1. Cs2Cu2MgBr6 (space group C2/m): r2SCAN+rVV10 nearest-neighbour Cu–Br distance 2.35 Å, nearest-neighbour Mg–Br distance 2.67 Å, nearest-neighbour Cs–Cu distance 3.60 Å
2. quaternary Heusler MnCoNiAl: r2SCAN Im ε_inter at ħω = 3 eV 10, Im ε_inter at ħω = 5 eV 7.0
3. NbMn6AlC2 (space group Fm-3m), double counting: fixed, bands: pbesol, kelvin: 600: PBEsol+DMFT at 600 K with a fixed double counting magnetic-ion share of the DMFT DOS at the gap edge where that share is smaller (0 if gapless or if a wide band sets the gap) 0.00 %
4. Pb3TeSe2 (space group C2/c): r2SCAN+rVV10 nearest-neighbour Pb–Se distance 3.03 Å, nearest-neighbour Pb–Te distance 3.18 Å
5. Al2In2BiAsSb2 (space group Fmm2): r2SCAN lowest optical phonon frequency at Γ (imaginary shown as negative) 48.27 1/cm
6. Zr5Ni2Pt (space group I4/mcm): r2SCAN reflectivity for light of wavelength 450 nm 51 %, reflectivity for light of wavelength 550 nm 55 %, reflectivity for light of wavelength 633 nm 59 %, reflectivity for light of wavelength 650 nm 59 %
7. MgMnMo2O8 (space group P2), -0.5% isotropic strain within the (010) plane: PBEsol+DMFT largest screened d-shell local moment in the paramagnetic phase 4.765 μB, max. instantaneous d moment 4.791 μB
8. C5FeO5 (space group C2/c), +1% biaxial strain in the (001) plane: G0W0+BSE photon energy of the first optically allowed exciton resonance 3.783 eV, BSE refractive index at 589 nm 1.706
9. La3Mg7Sn4 (space group C2/m): r2SCAN Im ε_inter at ħω = 3 eV 16, Im ε_inter at ħω = 5 eV 6.6
10. BaTaO3 (space group Pm-3m): r2SCAN volume-normalised absorption cross-section of a small spherical particle in water over 400–700 nm 17 μm²/μm³, volume-normalised absorption cross-section of a small spherical particle in water over 700–1350 nm 49 μm²/μm³
11. ErBiGeO5 (space group Pbca): HSE06 (remark: 4f levels left out) calculated min. direct gap 4.87 eV
12. Sc3Pt2Zn3 (space group P-62m): r2SCAN ħω_p (intraband, unscreened) 3.73 eV, minimum Drude plasma frequency over polarization directions 3.17 eV, energy of the lowest plasmon mode 13.11 eV, plasmonic quality factor −ε1/ε2 at 633 nm 0.25, solar absorptance of an opaque sample 35 %, T_vis of a 10 nm film 26 %
13. Be2Cd2ZnTe5 (space group R3m): PBEsol lowest optical phonon frequency at Γ (imaginary shown as negative) 25.56 1/cm
14. ordered Ta0.5Nb0.5MoP2 (space group Amm2): PBEsol lowest optical phonon frequency at Γ (imaginary shown as negative) 114.6 1/cm, electron-phonon coupling strength λ 0.264, mean free path of electrons at 300 K 8.470 nm
15. MgCoRu2C (space group P4/mmm): r2SCAN elastic tensor component C11 471 GPa, elastic tensor component C12 107 GPa, elastic tensor component C13 102 GPa, elastic tensor component C33 325 GPa, elastic tensor component C44 80.7 GPa, elastic tensor component C66 99.0 GPa
16. NaNdO2 (space group I41/amd): a model fitted to full electron-phonon transport (PBEsol, on bands fitted to HSE06's) highest direction-averaged electron power factor (PF), modelled by a fit to full matrix elements 2.6 μW/(cm K²)